Computed values

monoclinic HfMnAs (P2₁/m) | r2SCAN meta-GGA | plasma frequency: 2.02 eV | √⟨v_F²⟩: 2.34 ×10⁵ m/s | figure of merit ρ0λ: 30.8 ×10⁻¹⁶ Ω m² | lowest plasma frequency ωp: 1.75 eV | ωp,max: 2.32 eV | product of bulk resistivity and mean free path (ρ0λ) along the optimal axis: 24.4 ×10⁻¹⁶ Ω m²
monoclinic Y₆Si₂C (P2₁/c) | r2SCAN meta-GGA | electronic DOS at the Fermi energy: 0.61 per eV per atom
rhombohedral Hf₂WAl₃ (R-3m) | r2SCAN meta-GGA | shortest Al–Al distance: 2.63 Å | W–Al nearest-neighbor distance: 2.66 Å | Hf–W nearest-neighbor distance: 3.08 Å
trigonal Cd₄Zn₂Se₅Te (P3m1) | DFT (PBEsol) | calculated Eg: 0.00 eV